Computed values

DFT (r2SCAN) run on Sr2TaN3 in C2/c, #15, calculated at 300 K finished: lattice thermal conductivity = 2.2 W/(m K), isotopically pure lattice thermal conductivity = 2.2 W/(m K), lattice thermal conductivity in 100 nm grains = 1.8 W/(m K), lattice thermal diffusivity = 1.2 mm²/s, isochoric heat capacity = 1.90 MJ/(m³ K), heat capacity weighted anharmonic linewidth percent of frequency = 2.7
DFT (r2SCAN) run on orthorhombic MgSnN2, calculated at 300 K finished: lattice thermal conductivity = 45 W/(m K), isotopically pure lattice thermal conductivity = 50 W/(m K), lattice thermal conductivity in 100 nm grains = 13 W/(m K), lattice thermal diffusivity = 21 mm²/s, isochoric heat capacity = 2.18 MJ/(m³ K), heat capacity weighted anharmonic linewidth percent of frequency = 0.36
r2SCAN+U run on Zn2MnTa2O8 in C2/c, #15, calculated at 600 K finished: lattice thermal conductivity (a) = 1.9 W/(m K), lattice thermal conductivity (b) = 2.1 W/(m K), lattice thermal conductivity (c) = 2.9 W/(m K)
r2SCAN+rVV10 run on Ba2SrBi2 in Cmc2_1, #36, calculated at 600 K finished: lattice thermal conductivity (a) = 0.39 W/(m K), lattice thermal conductivity (b) = 0.30 W/(m K), lattice thermal conductivity (c) = 0.31 W/(m K)
DFT (r2SCAN) run on BeZnSi2P4 in I-4, #82, calculated at 300 K finished: lattice thermal conductivity (a) = 40 W/(m K), lattice thermal conductivity (b) = 40 W/(m K), lattice thermal conductivity (c) = 38 W/(m K)
DFT (r2SCAN) run on W5Ge3 in I4/mcm, at 600 K (remark: metallic, and in good metals electrons carry most of the heat; the lattice part leaves out scattering by electrons, so may be too high) finished: lattice thermal conductivity (a) = 2.1 W/(m K), lattice thermal conductivity (b) = 2.1 W/(m K), lattice thermal conductivity (c) = 2.8 W/(m K)
DFT (r2SCAN) run on Cu3AsSe3S in Cm, #8, calculated at 300 K finished: lattice thermal conductivity = 3.9 W/(m K), isotopically pure lattice thermal conductivity = 3.9 W/(m K), lattice thermal conductivity in 100 nm grains = 2.0 W/(m K), lattice thermal diffusivity = 2.0 mm²/s, isochoric heat capacity = 1.91 MJ/(m³ K), heat capacity weighted anharmonic linewidth percent of frequency = 3.2
DFT (r2SCAN) run on AuInS2 in R-3m, at 600 K finished: lattice thermal conductivity = 4.6 W/(m K), isotopically pure lattice thermal conductivity = 4.6 W/(m K), lattice thermal conductivity in 100 nm grains = 3.0 W/(m K), lattice thermal diffusivity = 2.7 mm²/s, isochoric heat capacity = 1.70 MJ/(m³ K), heat capacity weighted anharmonic linewidth percent of frequency = 3.7
r2SCAN+U run on Tm2Mn2O7 in Fd-3m, #227, calculated at 300 K finished: lattice thermal conductivity = 4.2 W/(m K), isotopically pure lattice thermal conductivity = 4.2 W/(m K), lattice thermal conductivity in 100 nm grains = 3.0 W/(m K), lattice thermal diffusivity = 1.5 mm²/s, isochoric heat capacity = 2.87 MJ/(m³ K), heat capacity weighted anharmonic linewidth percent of frequency = 2.6